Simulation summary

Formula; Space group; Method; Mean distance from Ge to its 6 nearest neighbours [Å]; Mean distance from Sn to its 6 nearest neighbours [Å]
Zn2Sn2GeO8; C2; r2SCAN; 1.920; 2.069